DFT results

| Crystal | Space group | Theory | Result |
|---|---|---|---|
| ZnP3 | Pmmn | r2SCAN | unscreened plasma frequency 4.46 eV; Fermi-surface rms average of v<sub>F</sub> 13.8 ×10⁵ m/s; interconnect figure of merit ρλ 34.1 ×10⁻¹⁶ Ω m²; lowest plasma frequency ω<sub>p</sub> 0.38 eV; ω<sub>p</sub>,max 7.70 eV; electrical resistivity times electron mean free path (ρ·λ) for transport along the best axis 11.4 ×10⁻¹⁶ Ω m² |
| barium zinc antimonide (Ba<sub>3</sub>Zn<sub>2</sub>Sb<sub>4</sub>) | C2/m | r2SCAN+rVV10 | unscreened plasma frequency 1.16 eV; Fermi-surface rms average of v<sub>F</sub> 4.07 ×10⁵ m/s; interconnect figure of merit ρλ 157 ×10⁻¹⁶ Ω m²; lowest plasma frequency ω<sub>p</sub> 0.27 eV; ω<sub>p</sub>,max 1.47 eV; electrical resistivity times electron mean free path (ρ·λ) for transport along the best axis 101 ×10⁻¹⁶ Ω m² |
| TbCuIn intermetallic | P-62m | r2SCAN | unscreened plasma frequency 3.55 eV; Fermi-surface rms average of v<sub>F</sub> 5.17 ×10⁵ m/s; interconnect figure of merit ρλ 20.7 ×10⁻¹⁶ Ω m²; lowest plasma frequency ω<sub>p</sub> 2.40 eV; ω<sub>p</sub>,max 5.14 eV; electrical resistivity times electron mean free path (ρ·λ) for transport along the best axis 10.5 ×10⁻¹⁶ Ω m² |
| Sc<sub>2</sub>TaIr<sub>9</sub> intermetallic | P4/mmm | r2SCAN | unscreened plasma frequency 5.23 eV; Fermi-surface rms average of v<sub>F</sub> 4.11 ×10⁵ m/s; interconnect figure of merit ρλ 8.53 ×10⁻¹⁶ Ω m²; lowest plasma frequency ω<sub>p</sub> 4.80 eV; ω<sub>p</sub>,max 5.43 eV; electrical resistivity times electron mean free path (ρ·λ) for transport along the best axis 7.80 ×10⁻¹⁶ Ω m² |
| YMg4Co | Pmma | r2SCAN | unscreened plasma frequency 3.15 eV; Fermi-surface rms average of v<sub>F</sub> 4.51 ×10⁵ m/s; interconnect figure of merit ρλ 24.1 ×10⁻¹⁶ Ω m²; lowest plasma frequency ω<sub>p</sub> 2.20 eV; ω<sub>p</sub>,max 3.83 eV; electrical resistivity times electron mean free path (ρ·λ) for transport along the best axis 17.0 ×10⁻¹⁶ Ω m² |
| silver palladium telluride (AgPdTe<sub>3</sub>) | P-1 | r2SCAN+rVV10 | unscreened plasma frequency 2.78 eV; Fermi-surface rms average of v<sub>F</sub> 4.55 ×10⁵ m/s; interconnect figure of merit ρλ 32.0 ×10⁻¹⁶ Ω m²; lowest plasma frequency ω<sub>p</sub> 1.77 eV; ω<sub>p</sub>,max 4.08 eV; electrical resistivity times electron mean free path (ρ·λ) for transport along the best axis 16.4 ×10⁻¹⁶ Ω m² |
| Sc<sub>2</sub>RuRh intermetallic | Fm-3m | r2SCAN | unscreened plasma frequency 6.46 eV; Fermi-surface rms average of v<sub>F</sub> 7.61 ×10⁵ m/s; interconnect figure of merit ρλ 9.28 ×10⁻¹⁶ Ω m² |
| O6 Pd1 Rb1 Te1 | P312 | r2SCAN | unscreened plasma frequency 0.39 eV; Fermi-surface rms average of v<sub>F</sub> 0.63 ×10⁵ m/s; interconnect figure of merit ρλ 251 ×10⁻¹⁶ Ω m²; lowest plasma frequency ω<sub>p</sub> 0.15 eV; ω<sub>p</sub>,max 0.47 eV; electrical resistivity times electron mean free path (ρ·λ) for transport along the best axis 193 ×10⁻¹⁶ Ω m² |